DFT results

[r2SCAN meta-GGA] Hf6CN5 (C2/m): daylight through a 10 nm film = 65 %, width of hyperbolic range = 0.00 eV, mean interband ε2 from 800 to 2500 nm = 43
[RPBE] (0001)-oriented TiPtAl surface (P63/mmc): adsorption energy of CO by RPBE = -1.20 eV
[r2SCAN+rVV10] In0.56Al0.24Si0.2O1.6 glass (remark: a learned potential made the glass): density = 5.196 g/cm³, Young's modulus = 103.013 GPa, mean coordination of the cations = 5.049, mean bond length = 1.997 Å, formation energy = -2.374 eV/atom
[r2SCAN meta-GGA] Pd5Sn2 (Ibam): field gradient Vzz (Sn) = -6.96 ×10²¹ V/m², field gradient's asymmetry (Sn) = 0.27